First-principles data

crystal, symmetry, case, method, phonon contribution to the basal-plane electrical resistivity at 300 K [uOhm cm], phonon-limited electrical resistivity ρc at 300 K [uOhm cm], electron-phonon coupling constant λ, electronic mean free path at T = 300 K [nm], lab value
hcp Ca, P63/mmc, started as Cmcm, DFT-r2SCAN, 9.112, 7.267, 0.140, 25.73, "Ca (Fm-3m): resistivity = 3.42 μΩ cm (298 K); Ca (fcc, Fm-3m): resistivity = 3.4 μΩ cm (293 K)"